Computed values

CuMnSnSe$_4$ (Imma) / DFT-r2SCAN / single-crystal elastic constant C11 105 GPa / single-crystal elastic constant C12 34.2 GPa / single-crystal elastic constant C13 54.9 GPa / single-crystal elastic constant C22 114 GPa / single-crystal elastic constant C23 61.6 GPa / single-crystal elastic constant C33 85.3 GPa
AlCrS$_3$ (Cmc2$_1$) / r2SCAN+rVV10 and PBEsol+U / single-crystal elastic constant C44 8.2 GPa / single-crystal elastic constant C55 47.6 GPa / single-crystal elastic constant C66 15.5 GPa
CrTaS$_4$ (P2/m) / r2SCAN+rVV10 / single-crystal elastic constant C44 7.3 GPa / single-crystal elastic constant C55 4.8 GPa / single-crystal elastic constant C66 56.9 GPa / single-crystal elastic constant C15 0.2 GPa / single-crystal elastic constant C25 -1.6 GPa / single-crystal elastic constant C35 0.1 GPa
Ba$_2$BeAs$_2$ (Ibam) / r2SCAN+rVV10 / single-crystal elastic constant C11 79.0 GPa / single-crystal elastic constant C12 22.2 GPa / single-crystal elastic constant C13 19.6 GPa / single-crystal elastic constant C22 87.6 GPa / single-crystal elastic constant C23 13.9 GPa / single-crystal elastic constant C33 103 GPa
orthorhombic thulium manganite / r2SCAN+U / single-crystal elastic constant C11 265 GPa / single-crystal elastic constant C12 166 GPa / single-crystal elastic constant C13 111 GPa / single-crystal elastic constant C22 290 GPa / single-crystal elastic constant C23 129 GPa / single-crystal elastic constant C33 289 GPa
PrAuSn (P6$_3$mc) / DFT-r2SCAN / single-crystal elastic constant C11 147 GPa / single-crystal elastic constant C12 70.6 GPa / single-crystal elastic constant C13 53.5 GPa / single-crystal elastic constant C33 95.4 GPa / single-crystal elastic constant C44 52.9 GPa
lithium ditellurite (Li$_2$Te$_2$O$_5$) (P2$_1$/c) / r2SCAN+rVV10 / single-crystal elastic constant C46 -22.4 GPa
Ca$_2$Sn$_3$O$_8$ (C2/m) / DFT-r2SCAN / single-crystal elastic constant C11 180 GPa / single-crystal elastic constant C12 63.0 GPa / single-crystal elastic constant C13 81.9 GPa / single-crystal elastic constant C22 238 GPa / single-crystal elastic constant C23 104 GPa / single-crystal elastic constant C33 203 GPa
Mg$_2$Pd$_3$Sn (Cmmm) / DFT-r2SCAN / single-crystal elastic constant C11 182 GPa / single-crystal elastic constant C12 58.8 GPa / single-crystal elastic constant C13 105 GPa / single-crystal elastic constant C22 176 GPa / single-crystal elastic constant C23 108 GPa / single-crystal elastic constant C33 133 GPa
Cu$_4$Al (I4/m) / DFT-r2SCAN / single-crystal elastic constant C16 -35.8 GPa
NiSc$_6$Se$_5$ (C2/m) / DFT-r2SCAN / single-crystal elastic constant C11 136 GPa / single-crystal elastic constant C12 36.3 GPa / single-crystal elastic constant C13 41.2 GPa / single-crystal elastic constant C22 139 GPa / single-crystal elastic constant C23 42.7 GPa / single-crystal elastic constant C33 131 GPa
Pr3AsS5Cl2 (Cc) / DFT-r2SCAN / single-crystal elastic constant C44 30.7 GPa / single-crystal elastic constant C55 26.5 GPa / single-crystal elastic constant C66 16.7 GPa / single-crystal elastic constant C15 0.6 GPa / single-crystal elastic constant C25 -4.0 GPa / single-crystal elastic constant C35 4.1 GPa
Hf$_3$Ag$_4$ (I4/mmm) / DFT-r2SCAN / single-crystal elastic constant C11 168 GPa / single-crystal elastic constant C12 121 GPa / single-crystal elastic constant C13 103 GPa / single-crystal elastic constant C33 179 GPa / single-crystal elastic constant C44 72.6 GPa / single-crystal elastic constant C66 103 GPa
Zr$_6$FeAs$_2$ (P$\bar{6}$2m) / DFT-r2SCAN / single-crystal elastic constant C11 207 GPa / single-crystal elastic constant C12 89.5 GPa / single-crystal elastic constant C13 90.8 GPa / single-crystal elastic constant C33 148 GPa / single-crystal elastic constant C44 79.9 GPa
Nb$_2$Ni$_3$Ru$_3$ (Pmmm) / DFT-r2SCAN / single-crystal elastic constant C11 381 GPa / single-crystal elastic constant C12 175 GPa / single-crystal elastic constant C13 221 GPa / single-crystal elastic constant C22 362 GPa / single-crystal elastic constant C23 200 GPa / single-crystal elastic constant C33 357 GPa
BaPtGa$_2$ (Cmcm) / DFT-r2SCAN / single-crystal elastic constant C44 22.1 GPa / single-crystal elastic constant C55 46.4 GPa / single-crystal elastic constant C66 12.6 GPa
SrLaMnSbO6 (Pc) / r2SCAN+U and HSE06 / single-crystal elastic constant C11 236 GPa / single-crystal elastic constant C12 102 GPa / single-crystal elastic constant C13 112 GPa / single-crystal elastic constant C22 204 GPa / single-crystal elastic constant C23 99.9 GPa / single-crystal elastic constant C33 221 GPa
La$_2$SnTe$_5$ (Pbam) / r2SCAN+rVV10 / single-crystal elastic constant C11 82.1 GPa / single-crystal elastic constant C12 35.1 GPa / single-crystal elastic constant C13 48.2 GPa / single-crystal elastic constant C22 78.9 GPa / single-crystal elastic constant C23 42.3 GPa / single-crystal elastic constant C33 92.8 GPa
CuAuSe$_3$S (P2$_1$/m) / DFT-r2SCAN / single-crystal elastic constant C11 33.7 GPa / single-crystal elastic constant C12 27.8 GPa / single-crystal elastic constant C13 29.6 GPa / single-crystal elastic constant C22 95.5 GPa / single-crystal elastic constant C23 23.9 GPa / single-crystal elastic constant C33 141 GPa
LaRu2P (Cmcm) / DFT-r2SCAN / single-crystal elastic constant C11 207 GPa / single-crystal elastic constant C12 107 GPa / single-crystal elastic constant C13 79.7 GPa / single-crystal elastic constant C22 216 GPa / single-crystal elastic constant C23 136 GPa / single-crystal elastic constant C33 237 GPa
Ba$_8$PdBi$_5$ (I$\bar{4}$) / r2SCAN+rVV10 / single-crystal elastic constant C16 2.9 GPa
MgNiO2 (P4/mmm) / r2SCAN+U / single-crystal elastic constant C11 358 GPa / single-crystal elastic constant C12 105 GPa / single-crystal elastic constant C13 104 GPa / single-crystal elastic constant C33 362 GPa / single-crystal elastic constant C44 121 GPa / single-crystal elastic constant C66 124 GPa
In$_2$SnSiP$_4$ (Fmm2) / DFT-r2SCAN / single-crystal elastic constant C11 100 GPa / single-crystal elastic constant C12 27.2 GPa / single-crystal elastic constant C13 38.6 GPa / single-crystal elastic constant C22 176 GPa / single-crystal elastic constant C23 50.8 GPa / single-crystal elastic constant C33 63.8 GPa
Ba$_8$AuAs$_5$ (I$\bar{4}$) / r2SCAN+rVV10 / single-crystal elastic constant C16 -1.8 GPa